Computed values

- Au3NbTe4 in P-43m, temperature: 300: derived from AMSET without the carriers' screening of phonons (r²SCAN's bands fitted to HSE06's, with spin-orbit coupling), and from the phonons' Boltzmann equation (r²SCAN+rVV10) figure of merit zT at 900 K and optimal electron doping, with κ_l scaled from its 300 K value 2.20